First-principles data

1. monoclinic Ba$_{4}$Ir$_{3}$O$_{10}$ (#14): r²SCAN bulk over shear modulus 2.62, longitudinal sound speed 4.46 km/s, transverse sound speed 2.24 km/s, mean sound speed 2.52 km/s, Debye temperature 304 K, minimum lattice thermal conductivity 0.82 W/(m K)